{"compound": "Cl4SeTeZn4", "space_group": "C2/m", "method": "r2SCAN+D3(BJ)", "average distance from Te to its 6 nearest neighbors [angstrom]": 2.790}